First-principles data

With r2SCAN meta-GGA, we obtain for W<sub>2</sub>VN<sub>3</sub> (P-62c, No. 190) (remark: doubtful: the cell and its end members may not have kept one structure) an energy of mixing from WN and VN in the P-6m2 structure of -86.18 meV/atom.